Q: What does r2SCAN+rVV10 give for C16H6O8Zn2 [C2/c, #15]?
A: The electron effective mass me* along the b direction is 3.2 m0 and the conduction-band effective mass at 13° from the c axis is 23 m0.

Task: estimate the HSE06+SOC result for free holes in Ca2Ti2SnO8 [C2/m, #12].
Answer: Seebeck coefficient S at T = 600 K and doping concentration 1e+18 cm⁻³ 829 μV/K, Seebeck coefficient S at T = 600 K and doping concentration 1e+19 cm⁻³ 631 μV/K, Seebeck coefficient S at T = 600 K and doping concentration 1e+20 cm⁻³ 433 μV/K and Seebeck coefficient S at T = 600 K and doping concentration 1e+21 cm⁻³ 239 μV/K

Task: estimate the r²SCAN result for CsLi3(NO3)4 [R32].
Answer: absolute value of the nuclear quadrupole coupling constant of lithium 0.058 MHz and highest NQR transition frequency for Li 0.029 MHz

Q: What does r2SCAN+rVV10 give for an isolated W solute atom in 3R-niobium diselenide (remark: it replaces Nb; with a chemical potential of -2.66 eV for the replaced atom)?
A: The enthalpy of dissolution of the solute from its elemental form is -1.33 eV.

Q: What does r2SCAN+D3(BJ) give for In3GaSe2S2 [Cm, #8]?
A: The lowest ω_opt(Γ) (< 0 if imaginary) is 38.18 cm-1.

Q: What does r2SCAN+rVV10 give for Al7Se10 [R32, #155]?
A: The electron eff. mass (ab plane) is 1.5 m0 and the conduction-band effective mass along c is 0.41 m0.

Q: What does r²SCAN give for BaNiSbH2 [P63/mmc, #194]?
A: The absolute value of the nuclear quadrupole coupling constant of nickel is 0.894 MHz, the highest NQR transition frequency for Ni is 0.447 MHz, the zz component of the Sb electric-field-gradient tensor in its principal axis system is 1.12 ×10²¹ V/m², the quadrupole asymmetry parameter for antimony is 0.00, the absolute value of the nuclear quadrupole coupling constant of antimony is 14.7 MHz and the highest NQR transition frequency for Sb is 4.41 MHz.

Task: estimate the DFT-LDA result for Ca2B2SiO7 [P-421m] (-2% uniaxial strain along [100]).
Answer: computed band-gap energy 5.85 eV